Calculated properties

NbW2MoSi8 (P2/m) by LDA -> cell volume V (Z = 1) 160.8 Å³
lutetium vanadate (Cmcm, No. 63) by PET-OMat-S (machine-learned potential) -> unit cell volume 354.1 Å³, number of formula units Z 4
Fe3Ir8 (C2/m, No. 12) by PBEsol -> unit-cell volume 292.5 Å³, number of atoms in the cell 22
Pd2Co8Ni (C2/m) by PBEsol -> cell volume V (Z = 2) 248.0 Å³, volume per atom 11.27 Å³
TiNbMo4Ru2 (R-3m, No. 166) by PBEsol -> volume of the conventional unit cell (hexagonal axes, Z = 3) 361.1 Å³
Y4As2Te3 (P-6m2, No. 187) by PBEsol -> unit cell volume (9 atoms) 271.4 Å³
ZrPtS3Se (Cm, No. 8) by rVV10 -> cell volume 267.7 Å³, number of formula units Z 2
Cr2AlB2 MAB phase by PBEsol -> cell volume V 92.41 Å³, number of atoms in the cell 10